Computed values

Calculations on baddeleyite-type titanium dioxide (P21/c, no. 14) with HSE06 yield a distance from oxygen to the closest atom in its first coordination shell of 1.861 Å and a distance from O to its farthest first-shell neighbor of 2.223 Å.
With PBEsol, we obtain for tetragonal AuCd2GaO4 (I-42m, no. 121) a lowest optical phonon frequency at Γ (imaginary shown as negative) of -100.0 cm⁻¹.